Formula, Symmetry, Case, Functional, E_B measured from E_VBM [eV], Core-level shift [eV], Initial-state term of the binding energy shift ΔE_B [eV], Core-level shift due to final-state effects [eV]
orthorhombic BaCuScSe3, Cmcm, "2p core orbital of copper, reference: copper, in space group 225", DFT (r2SCAN), 932.45, -0.25, -1.14, 0.89